O7Sn2Ti2Zn (space group No. 15), 119Sn Mössbauer spectrum
functional: r2SCAN+rVV10
isomer shift against CaSnO3 or SnO2 (Sn): 3.27 mm/s
quadrupole splitting (Sn): 2.22 mm/s
field gradient Vzz (Sn): -26.2 ×10²¹ V/m²
field gradient's asymmetry (Sn): 0.37

KYSnSe4 (space group P21), 119Sn Mössbauer spectrum
functional: r2SCAN+rVV10
isomer shift against CaSnO3 or SnO2 (Sn): 1.49 mm/s
quadrupole splitting (Sn): -0.56 mm/s
field gradient Vzz (Sn): 6.16 ×10²¹ V/m²
field gradient's asymmetry (Sn): 0.77

Ru3Sc3SiSn2 (space group No. 189), 119Sn Mössbauer spectrum
functional: r2SCAN
isomer shift against CaSnO3 or SnO2 (Sn): 1.75 mm/s
quadrupole splitting (Sn): -0.80 mm/s
field gradient Vzz (Sn): 9.66 ×10²¹ V/m²
field gradient's asymmetry (Sn): 0.00

Pd5Sn2 (space group No. 66), 119Sn Mössbauer spectrum
functional: r2SCAN
isomer shift against CaSnO3 or SnO2 (Sn): 1.65 mm/s
quadrupole splitting (Sn): 0.78 mm/s
field gradient Vzz (Sn): -9.16 ×10²¹ V/m²
field gradient's asymmetry (Sn): 0.38